Calculated properties

| Compound | Space group | Functional | net magnetic moment [μB per formula unit] |
|---|---|---|---|
| CsRbTc2Cl6 | Fm-3m | r²SCAN+rVV10 | 0.00 |